Computed values

Task: estimate the r2SCAN result for Ba2N (R-3m).
Answer: unit cell volume (hexagonal axes, Z = 3) 320.1 Å³ and volume per atom 35.57 Å³

Task: estimate the BEEF-vdW result for TaB3 (C2/m, #12).
Answer: unit cell volume (16 atoms) 158.8 Å³

Task: estimate the PBEsol result for CaIr2In7 (I4/mmm).
Answer: unit cell volume (Z = 2) 446.4 Å³

Task: estimate the PET-MAD-S 1.6 (machine-learned potential) result for Fr2NiH2F2 (Fmmm, #69) (remark: doubtful: it relaxed to a cell whose proportions differ from the given one's by over 8%).
Answer: unit cell volume 709.5 Å³ and number of formula units Z 4